With HSE06, we obtain for orthorhombic CaGe2O5 a total magnetic moment per formula unit of 0.00 μB. Calculations on Cu2Al (P6_3/mmc, hexagonal) with r2SCAN yield a total magnetic moment of 0.00 μB/formula unit. With PBEsol, we obtain for Bi15InV16O64 (I-4m2, tetragonal) a magnetic moment of 0.00 μB per formula unit. With PBEsol, we obtain for MnFePt3Ni3 (Pmmm, orthorhombic) (remark: another spin order may be lower) a total magnetic moment of 9.46 μB/formula unit.